First-principles data

* CoPd₂Fe (Cm): PBE volume of the unit cell (8 atoms) 109.0 Å³
* WO(PO₄) (C2/c): r2SCAN+U volume of the unit cell (Z = 4) 344.7 Å³
* lithium gallium disulfide (R3m): revPBE+D3(BJ) volume of the unit cell (hexagonal axes) 227.8 Å³, number of atoms in the cell 12
* Cd₂Zn₃SSe₄ (R3m): PBEsol volume of the unit cell (hexagonal axes) 717.0 Å³, number of formula units Z 3
* SrCu2S2 (I41/amd): r2SCAN volume of the unit cell 442.0 Å³, number of formula units Z 4
* YHBr (R3̄m): r2SCAN+rVV10 volume of the unit cell (hexagonal axes) 363.8 Å³, number of formula units Z 6
* NiPt₅Be (P4/mmm): r2SCAN volume of the unit cell 98.35 Å³, number of atoms in the cell 7
* Cd₃Hg₃Se₂STe₃ (Cm): r2SCAN+D4 volume of the unit cell 750.6 Å³, number of atoms in the cell 24
* SnGe (Pmma): MS2 volume of the unit cell 114.0 Å³, number of atoms in the cell 4, volume per atom 28.50 Å³
* K₂CoF₂Br₂ (C2/m): BEEF-vdW volume of the unit cell (14 atoms) 340.9 Å³, volume per atom 24.35 Å³
* Si₃NbO₈ (Cmmm): r2SCAN (remark: doubtful: it relaxed to a cell whose proportions differ from the given one's by over 8%) volume of the unit cell (Z = 2) 223.8 Å³
* InSiCN (P3m1): TM volume of the unit cell 50.08 Å³, number of formula units Z 1
* Rb₂NaNpF₆ (C2/m): r2SCAN+U volume of the unit cell 370.0 Å³, number of atoms in the cell 20
* Rb4PtAsP (C2/m): MACE-MPA-0 (machine-learned potential) volume of the unit cell (28 atoms) 1129 Å³
* Rb₆LuS₄ (P6₃mc): r2SCAN+rVV10 volume of the unit cell (22 atoms) 785.2 Å³
* Sc4Ga3N7 (R3m): r2SCAN volume of the unit cell (hexagonal axes, Z = 3) 441.8 Å³